| Compound | Symmetry | Theory | Result |
|---|---|---|---|
| HgZnSn2Sb4 | I-4 | HSEsol | cell volume V (16 atoms) 513.1 Å³; volume per atom 32.07 Å³ |
| AuCuBa₂O₄ | P4/mmm, No. 123 | r2SCAN meta-GGA | volume of the conventional unit cell 134.6 Å³; number of atoms in the cell 8; volume per atom 16.83 Å³ |
| Cu₃SbSe₃ | Pnma, No. 62 | r2SCAN+D3 | unit cell volume (28 atoms) 565.3 Å³; volume per atom 20.19 Å³ |
| PdSm₂BaO₅ | P4/mbm, No. 127 | r2SCAN meta-GGA | unit cell volume 261.9 Å³; number of formula units Z 2 |
| TaHfCrC₃ | Imm2, No. 44 | SevenNet-0 (machine-learned potential) | cell volume (12 atoms) 132.0 Å³ |
| La₄GeSe₂S | Imma, No. 74 | r2SCAN+rVV10 | volume of the unit cell 901.1 Å³; number of formula units Z 4 |
| ScGeSbTe4 | I-4m2 | PET-MAD-S 1.6 (machine-learned potential) | conventional cell volume 427.6 Å³; number of atoms in the cell 14 |
| CuSbF₆ | R3̄, No. 148 | r2SCAN+D3(BJ) | volume of the conventional unit cell (hexagonal axes) 325.3 Å³; number of atoms in the cell 24; volume per atom 13.55 Å³ |
| MoWSe₄ | Pmmn, No. 59 | PET-MAD-S 1.6+D3(BJ) (machine-learned potential) | volume of the conventional unit cell 249.6 Å³; number of formula units Z 2; volume per atom 20.80 Å³ |
| Sc5Ni2RhIn2 | P4/mbm | r2SCAN meta-GGA | unit-cell volume (Z = 2) 379.8 Å³ |
| CuAl2-type Fe₂B | - | PET-OMATPES (a learned potential that was trained on r2SCAN), at its own relaxed structure and not DFT's | cell volume V 109.2 Å³; number of formula units Z 4 |
| Al₃Mo₂ | C2/m, No. 12 | HSE06 hybrid DFT | cell volume 149.5 Å³; number of atoms in the cell 10 |
| AuAg₃Se₂ | R32, No. 155 | r2SCAN meta-GGA | volume of the conventional unit cell (hexagonal axes) 462.7 Å³; number of atoms in the cell 18 |
| ZnBeS₂ | Pmn2₁, No. 31 | r2SCAN-L | volume of the unit cell 134.4 Å³; number of atoms in the cell 8 |
| RuO₂ | C2/m, No. 12 | HISS | unit-cell volume 198.0 Å³; number of formula units Z 6; volume per atom 11.00 Å³ |
| PaHgRbCl₆ | P3̄1c, No. 163 | r2SCAN+rVV10 | volume of the conventional unit cell (Z = 2) 650.9 Å³ |
| Fe₈TmSi₄ | I4/mmm, No. 139 | r2SCAN meta-GGA | volume of the conventional unit cell (Z = 2) 327.6 Å³; volume per atom 12.60 Å³ |
| Sc₄YN₅ | C2/m, No. 12 | DFT (PBEsol) | unit cell volume 235.9 Å³; number of atoms in the cell 20 |
| In₂Sn₂Au | C222, No. 21 | r2SCAN+D3(BJ) | unit cell volume (Z = 4) 490.5 Å³ |
| SrIn4 | I4/mmm | r2SCAN meta-GGA | unit cell volume (10 atoms) 291.8 Å³ |
| cubic pyrochlore Ti₂Bi₂O₇ | - | HSE06 hybrid DFT | unit cell volume 1089 Å³; number of atoms in the cell 88 |
| Al₅Os₄ | I4/mmm, No. 139 | r2SCAN meta-GGA | unit cell volume (Z = 2) 244.3 Å³; volume per atom 13.57 Å³ |
| AlGaLa | P6/mmm, No. 191 | r2SCAN meta-GGA | unit-cell volume (6 atoms) 149.0 Å³ |
| Sc₄CB | P2/m, No. 10 | HISS | cell volume V 115.8 Å³; number of atoms in the cell 6 |
| Zn₂GeSe₄ | I4̄, No. 82 | r2SCAN+rVV10 | unit cell volume 327.6 Å³; number of atoms in the cell 14 |
| AlRhLi₂O₄ | P3̄m1, No. 164 | AM05 | volume of the conventional unit cell (Z = 1) 86.95 Å³; volume per atom 10.87 Å³ |
| Y₆CN₂ | C2/m, No. 12 | r2SCAN meta-GGA | unit cell volume 393.3 Å³; number of formula units Z 2 |
| Pd5ZnS | P4/mmm | r2SCAN meta-GGA | cell volume 104.3 Å³; number of formula units Z 1 |
| KLiRhF6 | P312 | r2SCAN meta-GGA | unit cell volume 136.2 Å³; number of atoms in the cell 9; volume per atom 15.13 Å³ |
| Ag2Pb3 | P63/mmc | DFT (PBEsol) | cell volume V 261.6 Å³; number of atoms in the cell 10 |
| GaScTe₂Se | C2/m, No. 12 | r2SCAN+rVV10 | conventional cell volume 1729 Å³; number of formula units Z 12 |
| cubic perovskite PbRbI₃ | - | DFT (PBE) | cell volume (Z = 1) 260.7 Å³ |